VSn (space group P2_13, No. 198); BEEF-vdW; volume of the conventional unit cell (Z = 4): 145.0 Å³